BiIn [P4/nmm], n-type carriers by HSE06 with spin–orbit coupling → absolute Seebeck coefficient S(T = 300 K) at doping level N = 1e+18 cm⁻³ 35 uV/K, absolute Seebeck coefficient S(T = 300 K) at doping level N = 1e+19 cm⁻³ 35 uV/K, absolute Seebeck coefficient S(T = 300 K) at doping level N = 1e+20 cm⁻³ 28 uV/K, absolute Seebeck coefficient S(T = 300 K) at doping level N = 1e+21 cm⁻³ -32 uV/K